{"formula": "ZnCuRhMg", "sg": "Pmmm, no. 47", "xc": "MACE-MPA-0 (machine-learned potential)", "volume of the conventional unit cell (Z = 1) [Å³]": 57.09}
{"formula": "GeAs", "sg": "P63/m", "xc": "r²SCAN", "unit cell volume (72 atoms) [Å³]": 2830}
{"formula": "NiPtZrSi₂", "sg": "I4̄m2, no. 119", "xc": "MACE-MPA-0 (machine-learned potential)", "cell volume V [Å³]": 148.2, "number of atoms in the cell": 10}
{"formula": "AgCrTi₂", "sg": "P4/mmm, no. 123", "xc": "PBEsol", "unit cell volume [Å³]": 60.13, "number of atoms in the cell": 4, "volume per atom [Å³]": 15.03}
{"formula": "Zn₃MgO₄", "sg": "P4̄m2, no. 115", "xc": "r²SCAN", "volume of the conventional unit cell [Å³]": 94.40, "number of atoms in the cell": 8}
{"formula": "Mg₂Rb₃Cl₄F₇", "sg": "I4/mmm, no. 139", "xc": "r²SCAN+rVV10", "cell volume [Å³]": 613.8, "number of formula units Z": 2}
{"formula": "Zn₃HgSe₄", "sg": "Cm, no. 8", "xc": "MACE-MPA-0 (machine-learned potential)", "unit-cell volume (16 atoms) [Å³]": 406.6}
{"formula": "3R-niobium(IV) sulfide", "xc": "r²SCAN+rVV10", "unit cell volume (hexagonal axes, Z = 3) [Å³]": 177.6}
{"formula": "Sn3S2Te", "sg": "I4/mmm", "xc": "LDA", "unit-cell volume [Å³]": 307.9, "number of atoms in the cell": 12, "volume per atom [Å³]": 25.66}
{"formula": "In4Ga3N6As", "sg": "R3m", "xc": "PBEsol", "unit-cell volume (hexagonal axes) [Å³]": 636.2, "number of atoms in the cell": 42}
{"formula": "marcasite-type ruthenium diarsenide", "sg": "Pnnm, no. 58", "xc": "SCAN", "cell volume V [Å³]": 99.66, "number of formula units Z": 2}
{"formula": "TaRuNiCu", "sg": "I-4m2", "xc": "r²SCAN+rVV10", "volume of the conventional unit cell [Å³]": 105.8, "number of formula units Z": 2, "volume per atom [Å³]": 13.22}